Simulation summary

NiCo2O6 (C2/m) by r2SCAN+U+rVV10 shifted to the HSE06 gap => RI (long-wavelength limit) 2.92, optical dielectric constant 8.51, n at 589 nm 3.34, zero-frequency electronic birefringence Δn(0) 0.722, birefringence at 589 nm 0.923, direct absorption onset at α = 1 μm⁻¹ 2.38 eV